First-principles data

Within r2SCAN with HSE06 band edges, a Li interstitial in lanthanum oxysulfate (C2/c) (optimal growth conditions for forming the defect) (remark: further charges may be stable) is found to have a formation energy at the VBM for charge state +1 of -1.57 eV.
Within r²SCAN, MnIr₅Al₄ (P4/mmm) is found to have an elastic constant C11 of 408 GPa, an elastic constant C12 of 165 GPa, an elastic constant C13 of 162 GPa, an elastic constant C33 of 393 GPa, an elastic constant C44 of 144 GPa and an elastic constant C66 of 144 GPa.